Task: estimate the r²SCAN+U result for monoclinic CoCuO6Y2 in P2_1/m.
Answer: unit cell volume 211.6 Å³, number of formula units Z 2 and volume per atom 10.58 Å³

Q: What does DFT-PBE give for monoclinic AlGa4TaTi4 in C2/m?
A: The conventional cell volume (20 atoms) is 320.6 Å³.

Task: estimate the PBE+D3(BJ) result for monoclinic S4VZr in P2/m.
Answer: cell volume 112.9 Å³ and number of formula units Z 1

Q: What does DFT-PBEsol give for orthorhombic NbO4Ta in Pmn2_1?
A: The volume of the conventional unit cell (12 atoms) is 140.2 Å³.

Q: What does r²SCAN+rVV10 give for cubic Br8K6Mg in Fm-3m?
A: The cell volume V is 2151 Å³ and the number of atoms in the cell is 60.

Q: What does DFT-r2SCAN give for orthorhombic InNSc2 in Cmcm?
A: The volume of the conventional unit cell is 269.6 Å³ and the number of formula units Z is 4.

Q: What does r²SCAN+rVV10 give for 3R-NbSe2 in R3m?
A: The cell volume V (hexagonal axes, 9 atoms) is 201.9 Å³.

Task: estimate the DFT-r2SCAN result for Ra3Sc2O6 in I4/mmm.
Answer: unit-cell volume 391.6 Å³, number of formula units Z 2 and volume per atom 17.80 Å³

Q: What does DFT-PBE give for trigonal In6N8SiZn in P3m1?
A: The unit cell volume (16 atoms) is 231.6 Å³.

Q: What does r²SCAN+rVV10 give for triclinic NbO7Sb3 in P-1?
A: The cell volume is 702.2 Å³ and the number of atoms in the cell is 44.

Task: estimate the DFT-PBE result for AlInGa2Cu2O8 in Pm.
Answer: unit cell volume 157.5 Å³ and number of formula units Z 1

Task: estimate the DFT-PBEsol result for orthorhombic GaIn2N5Sc2 in Imm2.
Answer: volume of the conventional unit cell (20 atoms) 229.3 Å³

Q: What does DFT-r2SCAN give for tetragonal B2LaRu2 in I4/mmm?
A: The unit cell volume is 160.8 Å³, the number of atoms in the cell is 10 and the volume per atom is 16.08 Å³.

Task: estimate the GFN1-xTB (tight binding) result for orthorhombic Co3NiSi8 in Cmmm.
Answer: volume of the conventional unit cell (Z = 2) 333.4 Å³

Task: estimate the DFT (LDA) result for tetragonal AlGa2NP2 in I-4m2.
Answer: volume of the conventional unit cell 199.5 Å³, number of formula units Z 2 and volume per atom 16.63 Å³

Task: estimate the DFT-r2SCAN result for trigonal Al2Ge2Mg in P-3m1.
Answer: unit cell volume (5 atoms) 98.30 Å³ and volume per atom 19.66 Å³